DFT results

NbSb3P6O24 in R3, #146 was studied in r²SCAN, where its static dielectric constant equals 10.2.
Within r²SCAN, YPd6As4 (yttrium palladium arsenide) in P-6m2, #187 is found to have a states at the Fermi level of 0.40 per eV per atom.
Within HSE06 with r²SCAN's spin-orbit shift, monolayer Mg(OH)2 stacked on monolayer PtSeTe is found to have a theoretical lower sheet's gap of 1.13 eV and a theoretical upper sheet's gap of 4.69 eV.
Within r²SCAN+rVV10, Sr2AgBi in P4/mmm is found to have a reflectance (450 nm) of 43 %, a reflectance (550 nm) of 43 %, a reflectance (633 nm) of 44 % and a reflectance (650 nm) of 45 %.